Computed values

Formula, Symmetry, Functional, Optical absorption per unit volume of a small spherical particle in water between 400 and 700 nm [μm²/μm³], Optical absorption per unit volume of a small spherical particle in water between 700 and 1350 nm [μm²/μm³]
PrPdSn, P-62m, DFT-r2SCAN, 12, 3.8